Simulation summary

r2SCAN meta-GGA gives BiPtSe [P3m1] a σ_abs/V for a small spherical nanoparticle in water at λ = 400–700 nm of 14 μm²/μm³ and a σ_abs/V for a small spherical nanoparticle in water at λ = 700–1350 nm of 5.9 μm²/μm³.

r2SCAN meta-GGA predicts that Ag3ZnAl3 [R3m] has a σ_abs/V for a small spherical nanoparticle in water at λ = 400–700 nm of 9.5 μm²/μm³ and a σ_abs/V for a small spherical nanoparticle in water at λ = 700–1350 nm of 3.6 μm²/μm³.

r2SCAN meta-GGA predicts that SrZnSi [C2/m] has a σ_abs/V for a small spherical nanoparticle in water at λ = 400–700 nm of 10 μm²/μm³ and a σ_abs/V for a small spherical nanoparticle in water at λ = 700–1350 nm of 3.1 μm²/μm³.

r2SCAN meta-GGA gives Y₂IrB₆ [Pbam] a σ_abs/V for a small spherical nanoparticle in water at λ = 400–700 nm of 12 μm²/μm³ and a σ_abs/V for a small spherical nanoparticle in water at λ = 700–1350 nm of 6.7 μm²/μm³.

r2SCAN meta-GGA predicts that Sr₃PdAu₂ [Cmmm] has a σ_abs/V for a small spherical nanoparticle in water at λ = 400–700 nm of 32 μm²/μm³ and a σ_abs/V for a small spherical nanoparticle in water at λ = 700–1350 nm of 11 μm²/μm³.

r2SCAN meta-GGA predicts that Sc₄PtAg₂In [R3̄m] has a σ_abs/V for a small spherical nanoparticle in water at λ = 400–700 nm of 22 μm²/μm³ and a σ_abs/V for a small spherical nanoparticle in water at λ = 700–1350 nm of 8.8 μm²/μm³.

r2SCAN meta-GGA predicts that ScTiPdPt [F-43m] has a σ_abs/V for a small spherical nanoparticle in water at λ = 400–700 nm of 24 μm²/μm³ and a σ_abs/V for a small spherical nanoparticle in water at λ = 700–1350 nm of 5.6 μm²/μm³.

r2SCAN+rVV10 gives Y₅GaTe₄ [I4/m] a σ_abs/V for a small spherical nanoparticle in water at λ = 400–700 nm of 18 μm²/μm³ and a σ_abs/V for a small spherical nanoparticle in water at λ = 700–1350 nm of 11 μm²/μm³.